First-principles data

Task: estimate the DFT-r2SCAN result for a (11$\bar{2}$1)-oriented Sr$_{2}$PdSn$_{6}$ surface (P$\bar{3}$m1).
Answer: work function 3.6 eV

Task: estimate the DFT-r2SCAN result for Cr$_{4}$As$_{3}$P (Pmm2).
Answer: net magnetic moment 0.0 μB/atom

Task: estimate the DFT-r2SCAN result for La$_{2}$Rh$_{4}$CuP$_{3}$ (P$\bar{4}$m2).
Answer: elastic constant (C11) 229 GPa, elastic constant (C12) 112 GPa, elastic constant (C13) 134 GPa, elastic constant (C33) 241 GPa, elastic constant (C44) 71.8 GPa and elastic constant (C66) 52.3 GPa

Task: estimate the DFT (LDA) result for a (10$\bar{1}$0)-oriented CaCuIn surface (P$\bar{6}$2m) (6.4 Å thick film) (remark: doubtful).
Answer: density of states within about 0.2 eV of the Fermi level 0.513 states/eV per atom

Task: estimate the DFT-r2SCAN result for Ca3YLu2Ni6 (Cmmm).
Answer: lowest optical phonon at the zone centre (negative if imaginary) 61.86 cm⁻¹

Q: What does DFT-r2SCAN give for Sr6SnO8 (Fm-3m)?
A: The volume is 17 Å³/atom.

Task: estimate the DFT-r2SCAN result for Ba$_{2}$Ti$_{3}$Ru$_{4}$O$_{18}$ (P2$_{1}$/c).
Answer: distance to the next valence band of its spin 0.00 eV

Q: What does r2SCAN+rVV10 give for Na$_{4}$CdP$_{2}$ (R$\bar{3}$m) (T = 300 K)?
A: The lattice thermal conductivity is 2.5 W/(m K), the isotopically pure lattice thermal conductivity is 2.5 W/(m K), the lattice thermal conductivity in 100 nm grains is 1.9 W/(m K), the lattice thermal diffusivity is 1.7 mm²/s, the isochoric heat capacity is 1.50 MJ/(m³ K) and the heat capacity weighted anharmonic linewidth percent of frequency is 3.5.

Task: estimate the r2SCAN+rVV10 shifted to the HSE06 gap result for KBaCuBr$_{4}$ (P2$_{1}$/m).
Answer: onset of direct absorption at 1 per μm 4.23 eV, calculated onset above band gap 0.28 eV, onset of direct absorption at 10 per μm 5.15 eV, direct absorption at 589 nm 0.00 per μm and efficiency of an ideal solar cell 0.5 μm thick by direct absorption 0.0 %

Q: What does DFT-HSE06 give for M'-lutetium orthotantalate (+2.4% (100) biaxial strain)?
A: The calculated band gap is 5.9 eV.

Task: estimate the r2SCAN+rVV10 with HSE06 band edges result for a bismuth-on-tellurium antisite in BiTeI (bismuth telluride iodide) (P2$_{1}$/m) (remark: further charges may be stable).
Answer: transition level above valence band (+3/0) 0.29 eV, transition level below conduction band (+3/0) 1.44 eV, transition level above valence band (0/-1) 0.61 eV and transition level below conduction band (0/-1) 1.12 eV

Q: What does r2SCAN+rVV10 give for MnVTe4 (P2/m)?
A: The plasma frequency is 2.84 eV, the rms Fermi velocity is 4.62 ×10⁵ m/s, the resistivity times mean free path is 31.5 ×10⁻¹⁶ Ω m², the lowest plasma frequency is 2.37 eV, the highest plasma frequency is 3.08 eV and the resistivity times mean free path along best axis is 26.2 ×10⁻¹⁶ Ω m².

Q: What does r2SCAN+SOC give for Pb$_{2}$CdS$_{3}$ (Cmcm)?
A: The hole mass (harmonic mean over directions) is 0.371 m_e.

Task: estimate the r2SCAN with spin–orbit coupling result for holes in Sn$_{3}$(PO$_{4}$)F$_{3}$ (R3).
Answer: highest power factor over relaxation time (300 K) 21 ×10¹⁰ W/(m K² s), highest power factor over relaxation time (600 K) 30 ×10¹⁰ W/(m K² s) and highest power factor over relaxation time (900 K) 33 ×10¹⁰ W/(m K² s)

Task: estimate the DFT-r2SCAN result for CeCu2NpO2Se2 (P4mm).
Answer: volume 17 Å³/atom

Task: estimate the r2SCAN+rVV10 result for Al$_{2}$BiAs (I$\bar{4}$2d) (T = 600 K).
Answer: lattice thermal conductivity 8.2 W/(m K), isotopically pure lattice thermal conductivity 8.2 W/(m K), lattice thermal conductivity in 100 nm grains 3.6 W/(m K), lattice thermal diffusivity 5.5 mm²/s, isochoric heat capacity 1.50 MJ/(m³ K) and heat capacity weighted anharmonic linewidth percent of frequency 0.95

Q: What does DFT (LDA) give for VPt$_{12}$Pd$_{3}$ (P4/mmm)?
A: The density of states within about 0.4 eV of the Fermi level is 1.333 states/eV per atom.

Q: What does DFT-r2SCAN give for CrCoPt$_{2}$ (P4/mmm)?
A: The interband ε2 (3 eV) is 19 and the interband ε2 (5 eV) is 6.7.

Task: estimate the r2SCAN+rVV10 with HSE06 band edges result for the KMgF$_{3}$ (100)/KGa$_{3}$ (112) interface.
Answer: valence offset (film less substrate) -6.65 eV and conduction offset (film less substrate) 2.63 eV

Task: estimate the DFT-r2SCAN result for Gd$_{3}$GaS$_{6}$ (Cmc2$_{1}$).
Answer: lowest optical vibration at Γ 68 cm⁻¹

Task: estimate the a dielectric-dependent hybrid with spin–orbit coupling result for the LaGa0.25Al0.75O3–PbTiO3 heterointerface, strained to LaGa0.25Al0.75O3 (001) (remark: this method failed a lab check: barrier for electrons).
Answer: electron barrier from the first layer into the second -2.242 eV

Task: estimate the r2SCAN+rVV10 result for LiTl (111) with a hexagonal C (0001) overlayer.
Answer: work of separation 0.40 J/m², shortest distance across 2.59 Å and contact potential 0.97 eV

Task: estimate the DFT-r2SCAN result for a (0001)-oriented Li$_{2}$CuAs surface (P6$_{3}$/mmc) (outermost layer Li, subsurface CuAs).
Answer: work function 1.8 eV

Q: What does DFT-HSE06 give for a hydrogen interstitial complexed with a hydrogen interstitial in h-boron nitride (remark: H_i–H_i(+2) is lower with its parts further apart)?
A: The transition level above valence band (+2/0) is 1.08 eV and the transition level below conduction band (+2/0) is 4.47 eV.